Simulation summary

Compound & Functional & Interfacial energy γ [J/m^2] \\
\hline
Tb on InGaP2(110) & r2SCAN & -3.42 \\
VPd$_{3}$/4H-SiC(0001) contact & r2SCAN & 0.93 \\